Within r2SCAN meta-GGA, an a-SiO2/largely crystalline HfO2 stack with a dipole layer of 75% Ca/25% V oxide (remark: a learned potential made the glass) is found to have a threshold voltage shift of -0.585 V, an added thickness of 2.359 Å and an excess energy per cation over the crystalline oxide of -0.680 eV.
Within r2SCAN meta-GGA, amorphous SiO2/largely crystalline HfO2 with an oxide layer of 75% Sc and 25% Be (remark: a learned potential made the glass) is found to have a threshold voltage shift of -0.103 V, an added thickness of 1.836 Å and an excess energy per cation over the crystalline oxide of 0.249 eV.